First-principles data

crystal	symmetry	theory	result
ZnIr2NiSc4	No. 166	DFT (r2SCAN)	free-carrier plasma energy without interband screening 4.45 eV; lowest of the three principal unscreened plasma energies 4.17 eV; energy of the lowest plasmon mode 13.83 eV; plasmonic figure of merit −ε′/ε″ at 633 nm 0.17; absorptance averaged over the solar spectrum in the opaque limit 44 %; daylight transmission at 10 nm thickness 45 %
PtNiTiMg	No. 216	DFT (r2SCAN)	free-carrier plasma energy without interband screening 1.83 eV; lowest of the three principal unscreened plasma energies 1.77 eV; energy of the lowest plasmon mode 14.02 eV; plasmonic figure of merit −ε′/ε″ at 633 nm 0.06; absorptance averaged over the solar spectrum in the opaque limit 42 %; daylight transmission at 10 nm thickness 29 %
Ca2PdZn3	R-3m	DFT (r2SCAN)	free-carrier plasma energy without interband screening 5.91 eV; lowest of the three principal unscreened plasma energies 5.45 eV; energy of the lowest plasmon mode 11.08 eV; plasmonic figure of merit −ε′/ε″ at 633 nm 1.3; absorptance averaged over the solar spectrum in the opaque limit 25 %; daylight transmission at 10 nm thickness 39 %
NiCrP	No. 189	DFT (r2SCAN)	free-carrier plasma energy without interband screening 1.87 eV; energy of the lowest plasmon mode 21.96 eV; absorptance averaged over the solar spectrum in the opaque limit 49 %; daylight transmission at 10 nm thickness 27 %; spectral extent of optical hyperbolicity 0.00 eV; mean ε2 over 800–2500 nm (interband only, no Drude term) 30
ScTeSe4	No. 12	r²SCAN+rVV10	free-carrier plasma energy without interband screening 2.55 eV; lowest of the three principal unscreened plasma energies 2.06 eV; energy of the lowest plasmon mode 7.24 eV; absorptance averaged over the solar spectrum in the opaque limit 64 %; daylight transmission at 10 nm thickness 40 %; spectral extent of optical hyperbolicity 0.00 eV
IrRuV6	No. 38	DFT (r2SCAN)	free-carrier plasma energy without interband screening 4.70 eV; lowest of the three principal unscreened plasma energies 4.39 eV; energy of the lowest plasmon mode 11.12 eV; plasmonic figure of merit −ε′/ε″ at 633 nm 0.07; absorptance averaged over the solar spectrum in the opaque limit 35 %; daylight transmission at 10 nm thickness 14 %
Ga3Au4CuBa2	No. 115	DFT (r2SCAN)	free-carrier plasma energy without interband screening 4.46 eV; lowest of the three principal unscreened plasma energies 3.68 eV; energy of the lowest plasmon mode 10.03 eV; plasmonic figure of merit −ε′/ε″ at 633 nm 0.48; absorptance averaged over the solar spectrum in the opaque limit 35 %; daylight transmission at 10 nm thickness 28 %
W2N3	P63/mmc	r²SCAN+rVV10	free-carrier plasma energy without interband screening 3.82 eV; lowest of the three principal unscreened plasma energies 2.13 eV; energy of the lowest plasmon mode 16.09 eV; absorptance averaged over the solar spectrum in the opaque limit 63 %; daylight transmission at 10 nm thickness 46 %; spectral extent of optical hyperbolicity 0.00 eV
Ga2Cu2PdNiHf2	No. 115	DFT (r2SCAN)	free-carrier plasma energy without interband screening 3.79 eV; lowest of the three principal unscreened plasma energies 3.65 eV; energy of the lowest plasmon mode 14.28 eV; absorptance averaged over the solar spectrum in the opaque limit 48 %; daylight transmission at 10 nm thickness 30 %; spectral extent of optical hyperbolicity 0.00 eV
Ti5Nb5As6	Amm2	DFT (r2SCAN)	free-carrier plasma energy without interband screening 1.65 eV; lowest of the three principal unscreened plasma energies 1.59 eV; energy of the lowest plasmon mode 20.39 eV; plasmonic figure of merit −ε′/ε″ at 633 nm 0.05; absorptance averaged over the solar spectrum in the opaque limit 41 %; daylight transmission at 10 nm thickness 20 %
In2Pd2Sr	No. 12	DFT (r2SCAN)	free-carrier plasma energy without interband screening 4.69 eV; lowest of the three principal unscreened plasma energies 3.69 eV; energy of the lowest plasmon mode 10.02 eV; plasmonic figure of merit −ε′/ε″ at 633 nm 0.90; absorptance averaged over the solar spectrum in the opaque limit 35 %; daylight transmission at 10 nm thickness 40 %
Al5Sc4La	No. 123	DFT (r2SCAN)	free-carrier plasma energy without interband screening 2.94 eV; lowest of the three principal unscreened plasma energies 1.70 eV; energy of the lowest plasmon mode 13.74 eV; plasmonic figure of merit −ε′/ε″ at 633 nm 0.09; absorptance averaged over the solar spectrum in the opaque limit 41 %; daylight transmission at 10 nm thickness 19 %
Bi2SnHg	No. 166	r²SCAN+rVV10	free-carrier plasma energy without interband screening 8.33 eV; lowest of the three principal unscreened plasma energies 8.10 eV; energy of the lowest plasmon mode 11.81 eV; plasmonic figure of merit −ε′/ε″ at 633 nm 2.2; absorptance averaged over the solar spectrum in the opaque limit 12 %; daylight transmission at 10 nm thickness 18 %
In3ZnPd4	No. 123	DFT (r2SCAN)	free-carrier plasma energy without interband screening 7.20 eV; lowest of the three principal unscreened plasma energies 6.50 eV; energy of the lowest plasmon mode 11.83 eV; plasmonic figure of merit −ε′/ε″ at 633 nm 1.5; absorptance averaged over the solar spectrum in the opaque limit 28 %; daylight transmission at 10 nm thickness 55 %
Ni9Cr2Ge	No. 123	DFT (r2SCAN)	free-carrier plasma energy without interband screening 3.02 eV; lowest of the three principal unscreened plasma energies 2.48 eV; energy of the lowest plasmon mode 12.96 eV; plasmonic figure of merit −ε′/ε″ at 633 nm 0.34; absorptance averaged over the solar spectrum in the opaque limit 34 %; daylight transmission at 10 nm thickness 16 %
ZnRh4Mg5	No. 123	DFT (r2SCAN)	free-carrier plasma energy without interband screening 5.63 eV; lowest of the three principal unscreened plasma energies 5.06 eV; energy of the lowest plasmon mode 14.99 eV; plasmonic figure of merit −ε′/ε″ at 633 nm 0.77; absorptance averaged over the solar spectrum in the opaque limit 30 %; daylight transmission at 10 nm thickness 31 %